Computed values

| Formula | Symmetry | Method | Result |
|---|---|---|---|
| Nb₂VS₆ | Cm | PBEsol+DMFT | linear specific heat coefficient γ 34.173 mJ/(mol K²) |
| calcite-type indium(III) borate (InBO3) | - | PBEsol | mean coefficient of linear thermal expansion at T = 300 K 4.795 10⁻⁶/K; thermodynamic Grüneisen parameter γ_th at 300 K 0.892; isobaric heat capacity at 300 K 81.05 J/(mol K); S(298.15 K) 78.75 J/(mol K) |
| SrLa₄Sb₅ | Immm | r2SCAN+rVV10 | E_hull 52 meV/atom; E_coh per atom 4.68 eV atom⁻¹; electronic density of states at the Fermi level N(E_F) 0.50 per eV per atom; band-structure Sommerfeld coefficient γ_band 11.8 mJ/(mol K²); calculated density 5.89 g/cm³; E_form (SOC) -1.407 eV atom⁻¹ |
| Rh2InSn | I4/mmm | r2SCAN | E_hull 81 meV/atom; E_coh per atom 4.56 eV atom⁻¹; electronic density of states at the Fermi level N(E_F) 0.43 per eV per atom; band-structure Sommerfeld coefficient γ_band 4.08 mJ/(mol K²); calculated density 10.94 g/cm³; E_form (SOC) -0.417 eV atom⁻¹ |